| Compound | Space group | System | Functional | Result |
|---|---|---|---|---|
| orthorhombic antiperovskite Sr3SiO | - | XPS Sr 3d signal, reference: strontium, in space group 225 | r2SCAN meta-GGA | binding energy relative to the valence band maximum 133.38 eV; core-level shift -0.82 eV; initial-state shift -1.34 eV; BE shift due to core-hole screening 0.52 eV |
| HfTiO4 | P-1 | O 1s core level, reference: IrO2, in space group 136 | r2SCAN meta-GGA | binding energy relative to the valence band maximum 527.74 eV; core-level shift -2.26 eV; initial-state shift -3.62 eV; BE shift due to core-hole screening 1.35 eV |
| 3R-WS2 | R3m | S 2p3/2 core level | HSE06 hybrid DFT | binding energy relative to the valence band maximum 161.71 eV |
| α-BaCu2S2 | - | XPS Cu 2p signal, reference: copper, in space group 225 | r2SCAN meta-GGA | binding energy relative to the valence band maximum 932.78 eV; core-level shift 0.08 eV; initial-state shift -1.00 eV; BE shift due to core-hole screening 1.08 eV |